Task: estimate the DFT (r2SCAN) result for Li2MgSnS4 [I-4].
Answer: field gradient Vzz (S) 14.1 ×10²¹ V/m², field gradient's asymmetry (S) 0.21, quadrupole coupling size (S) 23.6 MHz and highest NQR line (S) 11.9 MHz